First-principles data

Crystal  Space group  Theory  Result
Cd₅PoS₄  I-4m2  r2SCAN+rVV10  volume of the unit cell (Z = 2) 544.6 Å³
KCoO2  P63/mmc  PBEsol  volume of the unit cell 86.75 Å³; number of formula units Z 2